DFT results

[r2SCAN] VAu₃ in R-3m: unit cell volume (hexagonal axes) = 205.5 Å³, number of atoms in the cell = 12
[HSE06] antiperovskite Y₃SnC: unit cell volume (Z = 1) = 115.8 Å³